crystal & space group & method & result \\
\hline
CdHgZn5Se7 & R3m & r²SCAN & volume of the unit cell (hexagonal axes, Z = 3) 1027 Å³ \\
Ge4SSe3 & Pmm2 & optB88-vdW & volume of the unit cell (8 atoms) 188.3 Å³ \\
SrCoNi2 & R-3m & r²SCAN & volume of the unit cell (hexagonal axes, 12 atoms) 222.7 Å³ \\
W2RuCu & P4/mmm & SCAN & volume of the unit cell 55.89 Å³; number of formula units Z 1 \\
SrLaGa3O7 & Cmm2 & r²SCAN & volume of the unit cell (48 atoms) 691.7 Å³; volume per atom 14.41 Å³ \\
Sc2GaAl3N6 & C2/m & PET-OMat-S (machine-learned potential) & volume of the unit cell 233.0 Å³; number of atoms in the cell 24; volume per atom 9.708 Å³ \\
K2MgCl4 & P21 & r²SCAN & volume of the unit cell (Z = 2) 422.4 Å³; volume per atom 30.17 Å³ \\
BeTl2SnTe4 & Fmm2 & GGA-PBEsol & volume of the unit cell (Z = 12) 2796 Å³ \\
SrRh2Zn2 & I4/mmm & r²SCAN & volume of the unit cell (20 atoms) 377.8 Å³; volume per atom 18.89 Å³ \\
InTaF6 & R-3m & SevenNet-l3i5 (machine-learned potential) & volume of the unit cell (hexagonal axes) 437.4 Å³; number of atoms in the cell 24 \\
PbNi3Mn4O12 & R-3 & PBE+U & volume of the unit cell (hexagonal axes) 620.4 Å³; number of formula units Z 3 \\
La2GaAl2Ge & Amm2 & MACE-MPA-0 (machine-learned potential) & volume of the unit cell 289.3 Å³; number of atoms in the cell 12; volume per atom 24.10 Å³ \\
Ir5Pt & P4/mmm & PET-MAD-S 1.6 (machine-learned potential) & volume of the unit cell (6 atoms) 86.62 Å³ \\
Pb2Mg2SSe3 & P4mm & LDA & volume of the unit cell 187.9 Å³; number of atoms in the cell 8 \\
RbNaTe & P63/mmc & r²SCAN & volume of the unit cell (Z = 2) 225.9 Å³ \\
Ir7Sb & Fm-3m & GFN1-xTB (tight binding) & volume of the unit cell (Z = 4) 453.0 Å³ \\
Nb3IrNi2 & P4/mmm & LDA & volume of the unit cell 85.96 Å³; number of atoms in the cell 6; volume per atom 14.33 Å³ \\
RbAgSe & Pnma & r2SCAN+rVV10 & volume of the unit cell (12 atoms) 447.0 Å³ \\
MgCdO2 & P4/mmm & MACE-MPA-0 (machine-learned potential) & volume of the unit cell 47.97 Å³; number of atoms in the cell 4 \\
InSbSe2Te & R3m & PET-OMAD-S+D3(BJ) (machine-learned potential) & volume of the unit cell (hexagonal axes, Z = 3) 383.2 Å³; volume per atom 25.55 Å³ \\
KLiZnSe2 & I-4m2 & r²SCAN & volume of the unit cell (Z = 2) 232.2 Å³ \\
InAlSb2 & P3m1 & r²SCAN & volume of the unit cell 128.8 Å³; number of formula units Z 1 \\
Pb3Si5 & Pmm2 & MACE-MPA-0 (machine-learned potential) & volume of the unit cell (8 atoms) 220.0 Å³; volume per atom 27.50 Å³ \\
NaSrPO4 & P3m1 & r²SCAN & volume of the unit cell (14 atoms) 179.5 Å³ \\